First-principles data

DFT-r2SCAN run on Tl2SiF6 in Fm-3m finished: average on-site force constant of Tl = 29 N/m, average on-site force constant of Si = 603 N/m, average on-site force constant of F = 165 N/m
DFT-r2SCAN run on Bi2O2(SO4) in C2/c finished: average on-site force constant of Bi = 159 N/m, average on-site force constant of S = 1181 N/m, average on-site force constant of O = 271 N/m
r²SCAN+rVV10 run on Ca2PI in R-3m finished: average on-site force constant of Ca = 76 N/m, average on-site force constant of P = 109 N/m, average on-site force constant of I = 39 N/m
DFT-r2SCAN run on orthorhombic Sm4O4Se3 in Amm2 finished: average on-site force constant of Sm = 203 N/m, average on-site force constant of O = 166 N/m, average on-site force constant of Se = 91 N/m
DFT-r2SCAN run on Fe2P-type Mn2P finished: average on-site force constant of Mn = 155 N/m, average on-site force constant of P = 182 N/m
DFT-r2SCAN run on monoclinic Sr2(CN2)Cl2 in C2/m finished: average on-site force constant of Sr = 93 N/m, average on-site force constant of C = 868 N/m, average on-site force constant of N = 482 N/m, average on-site force constant of Cl = 50 N/m
DFT-r2SCAN run on monoclinic KAgP2O6 in P21/c finished: average on-site force constant of K = 36 N/m, average on-site force constant of Ag = 51 N/m, average on-site force constant of P = 1009 N/m, average on-site force constant of O = 370 N/m
DFT-r2SCAN run on In2SnO5 in Cmcm finished: average on-site force constant of In = 272 N/m, average on-site force constant of Sn = 410 N/m, average on-site force constant of O = 212 N/m
DFT-r2SCAN run on Ca3PtO6 in R-3 finished: average on-site force constant of Ca = 129 N/m, average on-site force constant of Pt = 733 N/m, average on-site force constant of O = 169 N/m
DFT-r2SCAN run on MgCd2O3 in Cmc21 finished: average on-site force constant of Mg = 211 N/m, average on-site force constant of Cd = 147 N/m, average on-site force constant of O = 173 N/m
DFT-r2SCAN run on La4O4Se2S in Amm2 finished: average on-site force constant of La = 184 N/m, average on-site force constant of O = 130 N/m, average on-site force constant of Se = 94 N/m, average on-site force constant of S = 56 N/m
r²SCAN+rVV10 run on MgGa2Te4 in I-42m finished: average on-site force constant of Mg = 86 N/m, average on-site force constant of Ga = 119 N/m, average on-site force constant of Te = 104 N/m
r²SCAN+U run on orthorhombic MgFe2O5 in Cmcm finished: average on-site force constant of Mg = 165 N/m, average on-site force constant of Fe = 337 N/m, average on-site force constant of O = 191 N/m
DFT-r2SCAN run on Ba7Rh(BO3)6 in R-3 finished: average on-site force constant of Ba = 105 N/m, average on-site force constant of Rh = 500 N/m, average on-site force constant of B = 581 N/m, average on-site force constant of O = 282 N/m
r²SCAN+rVV10 run on 3R-Lu2CCl2 finished: average on-site force constant of Lu = 189 N/m, average on-site force constant of C = 162 N/m, average on-site force constant of Cl = 84 N/m
DFT-r2SCAN run on Cd2B2O5 in P-1 finished: average on-site force constant of Cd = 144 N/m, average on-site force constant of B = 610 N/m, average on-site force constant of O = 338 N/m
DFT-r2SCAN run on rock-salt LiF finished: average on-site force constant of Li = 68 N/m, average on-site force constant of F = 96 N/m
r²SCAN+rVV10 run on triclinic NiIn2Se4 in P1 finished: average on-site force constant of Ni = 118 N/m, average on-site force constant of In = 137 N/m, average on-site force constant of Se = 118 N/m